| Formula | Space group | Theory | Refractive index extrapolated to infinite wavelength | Clamped-ion dielectric permittivity ε(∞) | Refractive index at 589 nm | Double refraction at long wavelengths | Birefringence at 589 nm | Direct-transition absorption onset at α = 1 × 10⁴ cm⁻¹ [eV] |
|---|---|---|---|---|---|---|---|---|
| FrK2Ag3Bi2 | R-3m | r2SCAN shifted to the HSE06 gap+SOC | 3.11 | 9.69 | 4.17 | 0.124 | 0.370 | 1.20 |